Simulation summary

[r2SCAN+rVV10] TiS [P-6m2, hexagonal]: volume of the conventional unit cell = 29.42 Å³, number of formula units Z = 1
[r2SCAN+rVV10] PbInN [P4/nmm]: volume of the conventional unit cell (Z = 2) = 120.5 Å³
[DFT-PBEsol] YFe2N6 [P6/mmm, hexagonal]: volume of the conventional unit cell = 84.48 Å³, number of formula units Z = 1
[DFT-r2SCAN] ordered Mg0.5Cd0.5Se [P-4m2, tetragonal]: volume of the conventional unit cell = 109.8 Å³, number of atoms in the cell = 4
[SevenNet-0 (machine-learned potential)] RbNaNiF4 [I4mm, tetragonal]: volume of the conventional unit cell = 226.3 Å³, number of formula units Z = 2
[PET-MAD-S 1.6+D3(BJ) (machine-learned potential)] MgZn3Ge2Si2N8 [P1, triclinic]: volume of the conventional unit cell = 172.5 Å³, number of formula units Z = 1, volume per atom = 10.78 Å³
[DFT-r2SCAN] La2YP2 [I4mm]: volume of the conventional unit cell (Z = 2) = 298.6 Å³
[DFT-HSE06] B1 MnO: volume of the conventional unit cell (8 atoms) = 86.80 Å³